Simulation summary

When CsGaAs4 [No. 62] is calculated with r2SCAN+rVV10, the modulus of elasticity in shear is 24 GPa and the tensile modulus is 58 GPa.
We ran r²SCAN on RbGaCr2O8 [No. 12] (T/K = 300) and found that its constant-volume volumetric heat capacity ρc_v is 1.94 MJ/(m³ K).